crystal, space group, method, result, experiment
Ti2GaSi3, Amm2, DFT (r2SCAN), shear modulus G 108 GPa; Young's modulus of elasticity 256 GPa; lateral contraction ratio ν 0.18; volumetric mass density 4.75 g cm⁻³; K 131 GPa; universal anisotropy index A^U 0.28, -
ZrV3C, Pnma, DFT (r2SCAN), shear modulus G 95 GPa; Young's modulus of elasticity 246 GPa, -
BiZr3, "I-4, No. 82", DFT (r2SCAN), shear modulus G 44.0 GPa; Young's modulus of elasticity 115 GPa; lateral contraction ratio ν 0.31; volumetric mass density 8.30 g cm⁻³; K 101 GPa; universal anisotropy index A^U 0.14, -
HfRu, "Fd-3m, No. 227", DFT (r2SCAN), shear modulus G 46 GPa; Young's modulus of elasticity 128 GPa, -
Bi4Pd15Zn, "P4/mmm, No. 123", DFT (r2SCAN), shear modulus G 39.4 GPa; Young's modulus of elasticity 108 GPa; lateral contraction ratio ν 0.38; volumetric mass density 12.4 g cm⁻³; K 146 GPa; universal anisotropy index A^U 0.38, -
Cl2FOP, "P21/c, No. 14", r²SCAN+rVV10, shear modulus G 5.9 GPa; Young's modulus of elasticity 15.0 GPa; lateral contraction ratio ν 0.26; volumetric mass density 2.20 g cm⁻³; K 10.5 GPa; universal anisotropy index A^U 0.96, -
GdPt2Sn, "P63/mmc, No. 194", DFT (r2SCAN), shear modulus G 51.3 GPa; Young's modulus of elasticity 137 GPa; lateral contraction ratio ν 0.33; volumetric mass density 13.5 g cm⁻³; K 136 GPa; universal anisotropy index A^U 0.10, -
AgO3TeTl, "Iba2, No. 45", r²SCAN+rVV10, shear modulus G 11.9 GPa; Young's modulus of elasticity 31.8 GPa; lateral contraction ratio ν 0.34; volumetric mass density 7.78 g cm⁻³; K 32.0 GPa; universal anisotropy index A^U 0.52, -
CaIr2Si, "I41/amd, No. 141", DFT (r2SCAN), shear modulus G 63.8 GPa; Young's modulus of elasticity 169 GPa; lateral contraction ratio ν 0.32; volumetric mass density 10.4 g cm⁻³; K 158 GPa; universal anisotropy index A^U 0.19, -
Ti5RhPt2, P-4m2, DFT (r2SCAN), shear modulus G 81.0 GPa; Young's modulus of elasticity 213 GPa; lateral contraction ratio ν 0.31; volumetric mass density 9.88 g cm⁻³; K 189 GPa; universal anisotropy index A^U 0.24, -
CoSc4Zn3, "P4/mmm, No. 123", DFT (r2SCAN), shear modulus G 53.1 GPa; Young's modulus of elasticity 132 GPa; lateral contraction ratio ν 0.24; volumetric mass density 5.08 g cm⁻³; K 85.7 GPa; universal anisotropy index A^U 0.73, -
BaGeS3, C2/m, r²SCAN+rVV10, shear modulus G 14.8 GPa; Young's modulus of elasticity 39.1 GPa; lateral contraction ratio ν 0.32; volumetric mass density 3.94 g cm⁻³; K 33.3 GPa; universal anisotropy index A^U 2.0, BaGeS3 (orthorhombic): density 3.83 g/cm³ (calculated from X-ray cell)
Ag2InSn, Amm2, DFT (r2SCAN), shear modulus G 15.3 GPa; Young's modulus of elasticity 42.5 GPa; lateral contraction ratio ν 0.39; volumetric mass density 8.64 g cm⁻³; K 63.3 GPa; universal anisotropy index A^U 1.2, -
As2CaSi, "Pna21, No. 33", DFT (r2SCAN), shear modulus G 30 GPa; Young's modulus of elasticity 75 GPa, -
Cu2ZnSnSeS3, P1, DFT (r2SCAN), shear modulus G 30.7 GPa; Young's modulus of elasticity 80.9 GPa; lateral contraction ratio ν 0.32; volumetric mass density 4.90 g cm⁻³; K 73.6 GPa; universal anisotropy index A^U 0.90, -
V2Pd9Sb, P4/mmm, DFT (r2SCAN), shear modulus G 70.3 GPa; Young's modulus of elasticity 186 GPa; lateral contraction ratio ν 0.32; volumetric mass density 10.8 g cm⁻³; K 172 GPa; universal anisotropy index A^U 0.34, -
Co4Ga5Pt, "P4/mmm, No. 123", DFT (r2SCAN), shear modulus G 68.1 GPa; Young's modulus of elasticity 182 GPa; lateral contraction ratio ν 0.34; volumetric mass density 10.5 g cm⁻³; K 186 GPa; universal anisotropy index A^U 1.1, -
BaO4Y2, "Fd-3m, No. 227", DFT (r2SCAN), shear modulus G 33.9 GPa; Young's modulus of elasticity 92.3 GPa; lateral contraction ratio ν 0.36; volumetric mass density 5.10 g cm⁻³; K 112 GPa; universal anisotropy index A^U 1.0, "BaO4Y2 (orthorhombic, Pnma): Young's modulus 108 GPa"
LaTe3, "Cmcm, No. 63", r²SCAN+rVV10, shear modulus G 23.7 GPa; Young's modulus of elasticity 59.9 GPa; lateral contraction ratio ν 0.26; volumetric mass density 6.70 g cm⁻³; K 37.8 GPa; universal anisotropy index A^U 1.8, density 6.88 g/cm³ (orthorhombic (pseudotetragonal))
InMgSc2, "Fm-3m, No. 225", DFT (r2SCAN), shear modulus G 29.6 GPa; Young's modulus of elasticity 77.1 GPa; lateral contraction ratio ν 0.30; volumetric mass density 4.25 g cm⁻³; K 64.6 GPa; universal anisotropy index A^U 9.7, -
Ca3H2Sn, "Cmcm, No. 63", DFT (r2SCAN), shear modulus G 27.6 GPa; Young's modulus of elasticity 66.8 GPa; lateral contraction ratio ν 0.21; volumetric mass density 3.04 g cm⁻³; K 37.7 GPa; universal anisotropy index A^U 0.42, -
Al3LaNi2, "Cmcm, No. 63", DFT (r2SCAN), shear modulus G 62 GPa; Young's modulus of elasticity 155 GPa, -
BiAlSe2, R-3m, r²SCAN+rVV10, shear modulus G 22.4 GPa; Young's modulus of elasticity 60.5 GPa; lateral contraction ratio ν 0.35; volumetric mass density 6.59 g cm⁻³; K 64.7 GPa; universal anisotropy index A^U 11, -
BaO3Th, "Pnma, No. 62", DFT (r2SCAN), shear modulus G 52 GPa; Young's modulus of elasticity 136 GPa, -